Simulation summary

compound	space group	functional	result
AgBiO2	R-3m	MACE-MPA-0 (machine-learned potential)	cell volume V (hexagonal axes) 227.0 Å³; number of atoms in the cell 12; volume per atom 18.92 Å³
Cs3FeO3	P-62m	r2SCAN	volume of the unit cell (7 atoms) 173.8 Å³
CaAgAs	I41md	PBEsol	cell volume V (12 atoms) 272.8 Å³
CsLaMn4N4	P4/mmm	r2SCAN	unit-cell volume (10 atoms) 147.8 Å³
(NO2)VF6	Cmmm	r²SCAN+rVV10	volume of the conventional unit cell 238.8 Å³; number of formula units Z 2; volume per atom 11.94 Å³
Mo5Pt	Cmmm	PET-MAD-S 1.6 (machine-learned potential)	cell volume V 187.4 Å³; number of formula units Z 2; volume per atom 15.61 Å³
ScSe2	Pmmn	r2SCAN	volume of the unit cell 122.6 Å³; number of atoms in the cell 6
Li2NbBiO6	R-3	PET-OMAD-S (machine-learned potential)	volume of the conventional unit cell (hexagonal axes, Z = 3) 336.4 Å³; volume per atom 11.21 Å³
PtRh3	P4/mmm	HISS	volume of the unit cell (Z = 1) 55.10 Å³
HfZr2TiS8	R3m	PBEsol	volume of the unit cell (hexagonal axes) 640.4 Å³; number of formula units Z 3
Nb2Co2GaAs	I-42d	HSE06	unit-cell volume (24 atoms) 358.0 Å³
Co2AlSi	Fm-3m	PBEsol	unit cell volume 172.1 Å³; number of formula units Z 4; volume per atom 10.75 Å³
Ca3Fe(SO4)4	Pmm2	r2SCAN	cell volume 293.8 Å³; number of formula units Z 1; volume per atom 12.24 Å³
TiCoCuSn	F-43m	r2SCAN	unit cell volume 228.3 Å³; number of atoms in the cell 16
TaNF2	P21/c	r²SCAN+rVV10	unit cell volume (Z = 4) 188.2 Å³; volume per atom 11.76 Å³
Ce3Hf2ZrP6	C2/m	r2SCAN	cell volume (24 atoms) 512.2 Å³